Crystal, Symmetry, System, Method, Result
Cs2PdSe2, Immm, -, SCAN, m_h* (harmonic average over directions) 1.214 mₑ
henmilite (Ca2Cu[B(OH)4]2(OH)4), P-1, -, r2SCAN+U, O 2p orbital occupancy per atom 5.1; DOS-weighted average of E − E_VBM over occupied O 2p states -3.78 eV
La2YCu2O4Se2, I4/mmm, -, r2SCAN, V/N 17.6 A^3/atom
Pb2RuTaO6, P4/mmm, "+2% biaxial strain in the (110) plane, other dimensions held", AM05, magnetic moment 0.09 μ_B/atom
Ca2AgRuO6, R3, -, r2SCAN, saturation magnetization 0.093 T
BaCaCd2F8, Pmmm, -, r2SCAN, formation energy -3.29 eV per atom
La18Mn8GeSb36, C2, -, r2SCAN, V/N 29.8 A^3/atom
Nb2PtAl, P4/mmm, -, r2SCAN, "ħω_p (intraband, unscreened) 5.94 eV; lowest of the three principal unscreened plasma energies 4.97 eV; ħω of the lowest plasmon 18.69 eV; −ε_1/ε_2 at 633 nm 0.27; solar absorptance of an opaque sample 32 %; visible light transmittance of a 10 nm film 19 %"